Q: What does DFT-LDA give for Sr₂CdPbS₄ in P2/m?
A: The volume of the unit cell is 193.4 Å³ and the number of atoms in the cell is 8.